When amorphous As20Ge20Se33Te27 is calculated with r2SCAN+rVV10 (remark: a learned potential made the glass; this method failed its lab check; its conductivities tend to be low), the Allen-Feldman thermal conductivity at 300 K is 0.137 W/m·K and the heat diffusivity at 300 K is 0.109 mm²/s.
When NaLiPb2Cl6 (space group R3) is calculated with HSE06, the calculated bandgap energy is 4.91 eV.
When AgCuAs2S2 (space group P21/c) (2 + 2 superlattice) is calculated with r²SCAN, the ρ is 5.034 g/cm3, the average nearest-neighbor distance ⟨dNN⟩ is 2.297 Å, the unit-cell edge length a is 7.824 Å, the b lattice parameter is 5.640 Å, the c-axis lattice parameter is 11.53 Å and the angle β between the conventional lattice vectors a and c is 92.20 °.
When the Ba-Mg-Zn compound Ba3MgZn3 (space group Cmcm) is calculated with r²SCAN, the Ba 5p electron count per atom (filled states) is 6.0, the EF-referenced center of mass of the occupied Ba 5p partial DOS is -14.30 eV, the Zn 3d electron count per atom (filled states) is 10 and the EF-referenced center of mass of the occupied Zn 3d partial DOS is -7.26 eV.
When amorphous gallium-oxygen (40 at.% Ga and 60 at.% O) is calculated with r2SCAN+rVV10 (remark: a learned potential made the glass; this method failed its lab check; its conductivities tend to be low), the Allen-Feldman thermal conductivity at 300 K is 0.930 W/m·K and the heat diffusivity at 300 K is 0.357 mm²/s.
When Pr2O2Te(103) (I4/mmm)/Mg2Ge(111) (Fm-3m) is calculated with r2SCAN+rVV10 with HSE06 band edges (remark: 4f levels left out), the band offset VBM(Pr2O2Te) − VBM(Mg2Ge) is -1.44 eV and the band offset CBM(Pr2O2Te) − CBM(Mg2Ge) is 0.39 eV.
When a dilute Sn impurity in molybdenum (Mo) is calculated with r²SCAN (remark: it replaces Mo), the impurity solution energy relative to its pure element is 0.60 eV, the dissolution energy at saturation is 0.60 eV, the change in volume on solute incorporation is 3.9 Å³ per solute atom and the vacancy–solute binding energy at the most strongly binding neighbor site is 0.59 eV.
We ran r2SCAN+rVV10 on Fr2Cr3Se6 (francium chromium selenide) (space group C2/m) and found that its formation energy from the elements is -0.98 eV atom⁻¹.
We ran LDA on TiNb3C4 (titanium niobium carbide) (space group Cmmm) and found that its shear modulus G is 223 GPa and its Young's modulus is 543 GPa.
When the Y-Cu-In compound YCu4In (space group F-43m) is calculated with the RPA on formation and cohesion (on r2SCAN's orbitals), the RPA cohesive energy is 3.63 eV atom⁻¹.
We ran r2SCAN+rVV10 on Rb3BS3 (space group P21/c) and found that its calculated bandgap energy is 2.97 eV.
When V_O in benitoite-type MgKP3O9 (site 12l at 0.07 0.41 0.12) is calculated with HSE06 (remark: further charges may be stable), the double donor level (2+/+) above Ev is 1.50 eV, the double donor level (2+/+) below Ec is 5.51 eV, the donor level (+/0) above Ev is 1.62 eV and the donor level (+/0) below Ec is 5.40 eV.
When Cu2CdSiSe3S (space group Cm) is calculated with r²SCAN, the dNN(Si–S) is 2.16 Å, the dNN(Cu–S) is 2.27 Å, the dNN(Si–Se) is 2.30 Å and the dNN(Cd–S) is 2.58 Å.
We ran r²SCAN on TbFe2Si2 (terbium iron silicide) (space group I4/mmm) and found that its DOS at EF is 0.27 per eV per atom.
When Te on Ga's site in Ga2TeS2 (space group Cc) (site 4a at 0 0.07 0) is calculated with r2SCAN+rVV10 with HSE06 band edges, the E_ZPL (electron capture, initial charge 0) is 1.25 eV, the dFC (electron capture, initial charge state 0) is 0.42 eV, the average phonon energy for electron capture in charge state 0 is 22 meV, the Huang–Rhys factor (lower bound) for electron capture in the 0 charge state is 18.9, the classical energy barrier to non-radiative electron capture by the defect in charge state 0 is 0.40 eV and the luminescence peak if a centre of charge 0 captures an electron radiatively is 0.82 eV.
We ran r²SCAN on Ca2Pd5Au4 (space group Fmmm) and found that its average Bader volume per Ca atom is 14.2 Å³, its average Bader volume per Pd atom is 20.5 Å³ and its average Bader volume per Au atom is 22.3 Å³.
We ran r2SCAN+U shifted to the HSE06 gap on Mg5MnO6 (magnesium manganese oxide) (space group C2/m) and found that its photon energy hν at the 1 per micron onset of direct absorption is 5.37 eV, its calculated optical absorption onset relative to Eg is 1.12 eV, its photon energy hν at the 10 per micron onset of direct absorption is 6.46 eV, its linear absorption coefficient (direct transitions, 589 nm) is 0.00 per μm and its photovoltaic efficiency limit of a 0.5 μm film from direct optical transitions is 0.0 %.
We ran r2SCANh on In5Cs9Si7O26 (space group P1) and found that its formation energy from the elements is -2.36 eV atom⁻¹.
When Ca3BiAs (space group Pmmn) is calculated with HSE06 + spin-orbit coupling, the undoped Seebeck coefficient at 600 K in the density-of-states scattering model is -234 μV K⁻¹ and the undoped Seebeck coefficient at 900 K in the density-of-states scattering model is -120 μV K⁻¹.
When Rb3NaBe2F8 (rubidium sodium beryllium fluoride) (space group P-3m1) is calculated with r²SCAN, the absolute value of eQV_zz/h at the beryllium nucleus is 0.255 MHz and the highest-frequency Be NQR line is 0.128 MHz.
We ran HSE06 on Sn3Zn11Ge4Sb2Te10 (space group I-4m2) and found that its calculated bandgap energy is 0.29 eV.
When Sc2Ti3Ge4 (scandium titanium germanide) (space group P21/c) is calculated with r²SCAN, the average Bader volume per Sc atom is 11.7 Å³, the average Bader volume per Ti atom is 11.4 Å³ and the average Bader volume per Ge atom is 24.5 Å³.
When VIrGe (vanadium iridium germanide) (space group F-43m) is calculated with r²SCAN, the ωLO,max is 290 cm-1.
When AgCuAl2O4 (silver copper aluminum oxide) (space group P-6m2) is calculated with r2SCAN+rVV10, the volume per atom is 10.4 Å^3/atom.